Calculated properties

LuWO₄Cl (space group P-1, triclinic), T = 600 K / r2SCAN meta-GGA / frequency at 50% cumulative lattice thermal conductivity: 42 1/cm / frequency at 90% cumulative lattice thermal conductivity: 270 1/cm
BaLaZrN₃ (space group P2₁/m, monoclinic), T = 600 K / r2SCAN meta-GGA / frequency at 50% cumulative lattice thermal conductivity: 55 1/cm / frequency at 90% cumulative lattice thermal conductivity: 308 1/cm
Rb2S2 (space group Immm), at 300 K / r²SCAN+rVV10 / frequency at 50% cumulative lattice thermal conductivity: 30 1/cm / frequency at 90% cumulative lattice thermal conductivity: 56 1/cm
SrCaZn₂F₈ (space group I-4, tetragonal), T = 300 K / r2SCAN meta-GGA / frequency at 50% cumulative lattice thermal conductivity: 44 1/cm / frequency at 90% cumulative lattice thermal conductivity: 184 1/cm
Ca2Ga2Se2S3 (space group P-3m1), at 300 K / r²SCAN+rVV10 / frequency at 50% cumulative lattice thermal conductivity: 63 1/cm / frequency at 90% cumulative lattice thermal conductivity: 121 1/cm
CeScS3 (space group Pnma), at 600 K / r2SCAN meta-GGA / frequency at 50% cumulative lattice thermal conductivity: 49 1/cm / frequency at 90% cumulative lattice thermal conductivity: 232 1/cm
Cu6Fe2SnS8 (space group P-4m2), at 300 K / r2SCAN meta-GGA / frequency at 50% cumulative lattice thermal conductivity: 33 1/cm / frequency at 90% cumulative lattice thermal conductivity: 61 1/cm
Ba₃Zn₂P₄ (space group C2/m, monoclinic), T = 300 K / r²SCAN+rVV10 / frequency at 50% cumulative lattice thermal conductivity: 42 1/cm / frequency at 90% cumulative lattice thermal conductivity: 100 1/cm
ordered GeSe₀.₅S₀.₅ (space group P2₁/m, monoclinic), T = 600 K / r²SCAN+rVV10 / frequency at 50% cumulative lattice thermal conductivity: 52 1/cm / frequency at 90% cumulative lattice thermal conductivity: 111 1/cm
MnCrSb₂O₈ (space group Cmmm, orthorhombic), T = 300 K / r²SCAN+U / frequency at 50% cumulative lattice thermal conductivity: 109 1/cm / frequency at 90% cumulative lattice thermal conductivity: 257 1/cm
RbSm₂CuSe₄ (space group Cmcm, orthorhombic), T = 300 K / r²SCAN+rVV10 / frequency at 50% cumulative lattice thermal conductivity: 35 1/cm / frequency at 90% cumulative lattice thermal conductivity: 82 1/cm
Ba₃NbAs₃O (space group Pnma, orthorhombic), T = 300 K / r²SCAN+rVV10 / frequency at 50% cumulative lattice thermal conductivity: 34 1/cm / frequency at 90% cumulative lattice thermal conductivity: 78 1/cm
Zn2P2S6 (space group R-3), at 300 K / r²SCAN+rVV10 / frequency at 50% cumulative lattice thermal conductivity: 38 1/cm / frequency at 90% cumulative lattice thermal conductivity: 119 1/cm
CaGeF (space group R-3m, rhombohedral), T = 600 K / r2SCAN meta-GGA / frequency at 50% cumulative lattice thermal conductivity: 63 1/cm / frequency at 90% cumulative lattice thermal conductivity: 147 1/cm
RbZn₂(HPO₄)(PO₄) (space group P-1, triclinic), T = 300 K / r2SCAN meta-GGA / frequency at 50% cumulative lattice thermal conductivity: 36 1/cm / frequency at 90% cumulative lattice thermal conductivity: 107 1/cm
La3AgSnS7 (space group P63), at 600 K / r2SCAN meta-GGA / frequency at 50% cumulative lattice thermal conductivity: 37 1/cm / frequency at 90% cumulative lattice thermal conductivity: 73 1/cm
tetragonal triiron boride (space group I-4, tetragonal), T = 300 K / r2SCAN meta-GGA / frequency at 50% cumulative lattice thermal conductivity: 76 1/cm / frequency at 90% cumulative lattice thermal conductivity: 197 1/cm
ZnNiScO4 (space group C2/c), at 600 K / r²SCAN+U / frequency at 50% cumulative lattice thermal conductivity: 67 1/cm / frequency at 90% cumulative lattice thermal conductivity: 200 1/cm
BaInIO₆ (space group P312, trigonal), T = 300 K / r2SCAN meta-GGA / frequency at 50% cumulative lattice thermal conductivity: 55 1/cm / frequency at 90% cumulative lattice thermal conductivity: 143 1/cm
Sr₃In₂As₄ (space group C2/c, monoclinic), T = 300 K / r²SCAN+rVV10 / frequency at 50% cumulative lattice thermal conductivity: 33 1/cm / frequency at 90% cumulative lattice thermal conductivity: 117 1/cm
Pt₆Si₅ (space group P2₁/m, monoclinic), T = 300 K / r2SCAN meta-GGA / frequency at 50% cumulative lattice thermal conductivity: 37 1/cm / frequency at 90% cumulative lattice thermal conductivity: 103 1/cm
YSbS₃ (space group P2₁/m, monoclinic), T = 300 K / r²SCAN+rVV10 / frequency at 50% cumulative lattice thermal conductivity: 47 1/cm / frequency at 90% cumulative lattice thermal conductivity: 138 1/cm
SrCaCo(PO4)2 (space group P-1), at 300 K / r²SCAN+U / frequency at 50% cumulative lattice thermal conductivity: 52 1/cm / frequency at 90% cumulative lattice thermal conductivity: 170 1/cm
USb₂O₆ (space group C2/m, monoclinic), T = 300 K / r²SCAN+rVV10 / frequency at 50% cumulative lattice thermal conductivity: 53 1/cm / frequency at 90% cumulative lattice thermal conductivity: 262 1/cm
Sr₄AlTaO₈ (space group Cmmm, orthorhombic), T = 300 K / r2SCAN meta-GGA / frequency at 50% cumulative lattice thermal conductivity: 68 1/cm / frequency at 90% cumulative lattice thermal conductivity: 305 1/cm
LaMg₂TaN₄ (space group Pmn2₁, orthorhombic), T = 300 K / r2SCAN meta-GGA / frequency at 50% cumulative lattice thermal conductivity: 48 1/cm / frequency at 90% cumulative lattice thermal conductivity: 160 1/cm
nickel metavanadate (space group C2/m, monoclinic), T = 300 K / r²SCAN+U / frequency at 50% cumulative lattice thermal conductivity: 84 1/cm / frequency at 90% cumulative lattice thermal conductivity: 492 1/cm
AgZnGaS₃ (space group Cm, monoclinic), T = 300 K / r2SCAN meta-GGA / frequency at 50% cumulative lattice thermal conductivity: 28 1/cm / frequency at 90% cumulative lattice thermal conductivity: 107 1/cm
CoIn₂SnO₆ (space group R3, rhombohedral), T = 300 K / r²SCAN+U / frequency at 50% cumulative lattice thermal conductivity: 60 1/cm / frequency at 90% cumulative lattice thermal conductivity: 148 1/cm
BaSrMnS₃ (space group Pnma, orthorhombic), T = 300 K / r²SCAN+rVV10 / frequency at 50% cumulative lattice thermal conductivity: 43 1/cm / frequency at 90% cumulative lattice thermal conductivity: 112 1/cm
LaAl(BO₃)₂ (space group R-3, rhombohedral), T = 600 K / r2SCAN meta-GGA / frequency at 50% cumulative lattice thermal conductivity: 73 1/cm / frequency at 90% cumulative lattice thermal conductivity: 379 1/cm
orthorhombic dicalcium germanide, T = 300 K / r2SCAN meta-GGA / frequency at 50% cumulative lattice thermal conductivity: 54 1/cm / frequency at 90% cumulative lattice thermal conductivity: 144 1/cm